Calculated properties

Compound, Space group, Functional, Remark, Net magnetic moment [μB/formula unit]
hafnium gallium carbide Hf4Ga2C3, P-3m1, r2SCAN, -, 0.00
NbCo3 intermetallic, P63mc, r2SCAN, -, 4.9
tungsten iron cobalt silicide W2FeCoSi2, Ama2, r2SCAN, -, 0.00
V5ReN3, Cm, r2SCAN, -, 0.00
TaTeSe, C2/m, vdW-DF3-opt2, -, 0.00
Heusler Ni2SnV, -, LDA (VWN), other calculations of this phase find no net moment, 0.53
gamma-LiFeO2, I41/amd, r2SCAN, -, 0.00
C5IY3, C2/m, rev-vdW-DF2, -, 0.00
Sc5Co4Ag intermetallic, P4/mmm, r2SCAN, -, 0.00
Mn2RhPt5, Pbam, r2SCAN, -, 8.7
MnPtAg intermetallic, I4mm, HSE06, another spin order may be lower, 4.63
RuRhCo2 intermetallic, P4/mmm, optB88-vdW, another spin order may be lower, 2.39
GeN6Ti2W, P-1, r2SCAN, the magnetic order is undecided, 0.21
BCuF5, C2/c, r2SCAN+U+rVV10, -, 0.00
barium erbium copper selenide BaErCuSe3, Cmcm, HSEsol, 4f moments left out, 0.00
hafnium titanium niobium oxide HfTiNb2O8, I-42m, PBE, another spin order may be lower, 2.00
Tl2Mo4O13, P31c, r2SCAN+U, -, 0.00
Cs2F5MoO, I4mm, HSE06, another spin order may be lower, 1.00
MnAlBr5, C2/c, r2SCAN+U+rVV10, -, 0.00
LaGeBO5, P3121, r2SCAN, -, 0.00
Ga7MoO28Si8, P1, r2SCAN, -, 0.00
Na2Au3Pb intermetallic, R-3m, r2SCAN, -, 0.00
Li2SrO2, P-3m1, HSE06, -, 0.00
iron cobalt boride Fe3CoB4, C222, PBEsol, another spin order may be lower, 4.09